Simulation summary

* ordered Sn3PTe0.5Se1.5 (C2/m): r2SCAN+rVV10 interband imaginary permittivity ε″ at 3 eV 19, interband imaginary permittivity ε″ at 5 eV 4.2
* Li3MnU2Se6 (C2/m): r2SCAN calculated Eg 0.00 eV
* Bi2Ge3S6 (C2/m): HSE06 calculated Eg 0.82 eV
* CaMg(SO4)2 (P-3m1): r2SCAN valence-band separation Ev1 − Ev2 0.10 eV
* BaSr2ZnSi2O8 (P-3m1): r2SCAN lattice parameter a 5.507 angstrom, c 7.029 angstrom, ρ 5.057 g/cm³, average distance from each atom to its closest neighbor 1.851 angstrom, shortest O–neighbor distance in the first coordination shell 1.600 angstrom, longest O–X distance (X = first-shell neighbor) 1.643 angstrom
* α-Al (100) on a C-type Gd2O3 (110) substrate, coincidence cell 2: r2SCAN+rVV10 (remark: this method failed a lab check: work of separation) work of separation (WoS) 1.27 J/m^2
* ScSbSe3 (R3m), Mg replacing Sc: HSE06 (0/1-) charge transition level above the VBM 0.01 eV, (0/1-) charge transition level below the CBM 1.23 eV
* Ba(N3)Cl (P21/m): r2SCAN square root of the a-axis mean-square displacement of Cl at 298 K 0.111 angstrom, root-mean-square displacement of chlorine atoms along b at 298 K 0.127 angstrom, root mean square atomic displacement (Cl, ∥ c, 298 K) 0.122 angstrom
* K2Fe2O(C2O4)2Cl2·4H2O (Fdd2): r2SCAN+U+rVV10 ⟨V_Bader⟩(K) 19.6 Å3, ⟨V_Bader⟩(Fe) 8.2 Å3, ⟨V_Bader⟩(H) 2.3 Å3, ⟨V_Bader⟩(C) 5.0 Å3, ⟨V_Bader⟩(O) 16.9 Å3, ⟨V_Bader⟩(Cl) 29.5 Å3
* LaIrIn5 (P4/mmm): r2SCAN lanthanum 5d density of states at the Fermi energy per eV per lanthanum atom 0.37, lanthanum 4f density of states at the Fermi energy per eV per lanthanum atom 0.14, iridium 5d density of states at the Fermi energy per eV per iridium atom 0.33, indium 5s density of states at the Fermi energy per eV per indium atom 0.054, indium 5p density of states at the Fermi energy per eV per indium atom 0.22
* BiGaTe (Cm), missing Bi atom, Wyck. 2a, frac. coords. 0 0 0, most defect-favoring growth limit: r2SCAN+rVV10 with HSE06 band edges charge-state +1 formation energy (EF at the VB maximum) 1.11 eV, charge-state 0 formation energy (EF at the VB maximum) 1.24 eV, charge-state -1 formation energy (EF at the VB maximum) 2.16 eV
* Sr2Pt6AlP (R-3m): r2SCAN ωp 2.75 eV, vF,rms 4.03 ×10⁵ m/s, product of resistivity and mean free path 30.9 ×10⁻¹⁶ Ω m², minimum plasma energy ħω_p 1.53 eV, maximum plasma frequency 3.20 eV, best-axis ρλ 23.1 ×10⁻¹⁶ Ω m²
* CO14 (R-3m): DD-r2SCANH photon energy at which the absorption coefficient reaches 10 μm⁻¹ 10.41 eV, reflectivity R(λ = 589 nm) 3.738 %, refractive index n (λ = 589 nm) 1.479, optical extinction coefficient at a wavelength of 589 nm 0.000, refractive index n (λ = 193 nm) 1.552, optical extinction coefficient at a wavelength of 193 nm 0.000
* AuIn2Te (Pmn21): HSE06 calculated Eg 0.00 eV
* In3Te2Se2 (C2/m), (001) surface plane: r2SCAN+rVV10 electron work function 4.69 eV
* W2Cr (I4/mmm), (101) surface plane, film thickness 11.6 Å: PBEsol surface formation energy 4.02 J/m^2